TaCoNiCu [Pmmm] by HSE12 (remark: doubtful: a missing or small moment may come from starting with too little spin, or none) → unit cell volume 49.03 Å³, number of formula units Z 1, volume per atom 12.26 Å³
YAg2Zn10 [Fmmm] by DFT (r2SCAN) → unit cell volume (Z = 4) 828.9 Å³
Sn2SeTe [P4/mmm] by PET-MAD-S 1.6 (machine-learned potential) → cell volume 120.3 Å³, number of formula units Z 1, volume per atom 30.09 Å³
Zn2PdIrS5 [Pm] by r2SCAN+rVV10 → volume of the unit cell (Z = 8) 1307 Å³